Computed values

r²SCAN+rVV10 with HSE06 band edges gives La on Mg's site in LaMg3Bi3 (space group R-3) (in the growth that favours it most) a defect formation energy ΔHD,q (q = +1, EF = EV) of 1.32 eV, a defect formation energy ΔHD,q (q = 0, EF = EV) of 2.02 eV and a defect formation energy ΔHD,q (q = -1, EF = EV) of 3.18 eV. r²SCAN with HSE06 band edges predicts that Ga vacancy in Na8Ga2O7 (space group P21/c) (site 4e at 0.19 0.72 0.15, in the growth that favours it most) (remark: further charges may be stable) has a defect formation energy ΔHD,q (q = +3, EF = EV) of 1.16 eV, a defect formation energy ΔHD,q (q = +2, EF = EV) of 0.95 eV, a defect formation energy ΔHD,q (q = +1, EF = EV) of 1.57 eV, a defect formation energy ΔHD,q (q = 0, EF = EV) of 2.94 eV, a defect formation energy ΔHD,q (q = -1, EF = EV) of 4.92 eV and a defect formation energy ΔHD,q (q = -2, EF = EV) of 7.28 eV.